formula & functional & remark & static permittivity of the film along the normal \\
\hline
HfO2(010) [Pbca]/Cu(100) [Fm-3m] stack & r2SCAN+rVV10 & this method missed its lab check & 22.6 \\